Computed values

diffusion Monte Carlo on cohesion (with LDA's fixed nodes, against r2SCAN+rVV10) predicts that NaS₂Sc (R-3m) has a diffusion Monte Carlo correction to the cohesive energy of -0.15 eV per atom.

r²SCAN gives IInPb₂S₂ (R3m) a theoretical density of 6.36 g/cc, an energy relative to competing phases of 63 meV/atom and a cohesion energy of 3.12 eV per atom.

GGA-PBE predicts that YPdB4 (Cmmm) has an atomic volume of 10.6 Å^3/atom.

r²SCAN predicts that Al₄NiSc₂Si₂ (I4/mmm) has a shear modulus of elasticity of 68 GPa and an elastic modulus of 169 GPa.

r²SCAN gives AuPbSb (P6₃mc) an intraband plasma energy at the r2SCAN level of 3.46 eV, a r2SCAN square-wire resistivity ρ (w = 8 nm, T = 300 K) of 95.5 uOhm cm, a r2SCAN electron-phonon resistivity at 77 K in the Ziman approximation of 14.82 uOhm cm, a phonon-limited (1/ρ)(dρ/dT) at T = 300 K from r2SCAN of 0.34 % per K, a r2SCAN Drude scattering time τ at 300 K of 6.5 fs and a resistivity anisotropy ρ_max/ρ_min (r2SCAN) of 1.29.

r2SCAN+rVV10 predicts that Ag4TeS (P21) has a theoretical density of 7.86 g/cc, an energy relative to competing phases of 26 meV/atom, a cohesion energy of 3.11 eV per atom and an electronic density of states at the Fermi level N(EF) of 0.00 per eV per atom. Measurements on Ag4TeS (cervelleite, P21/c) find a density of 8.53 g/cm³ (X-ray density).

optB86b-vdW predicts that half-Heusler NbRuSb (F-43m) has a theoretical density of 8.98 g/cc and an energy relative to competing phases of -129 meV/atom.

PET-MAD-S 1.6 (machine-learned potential) predicts that the (100) surface plane of PdScZn (Cmcm) (6.4 Å film) has a surface energy γ of 1.60 J/m2.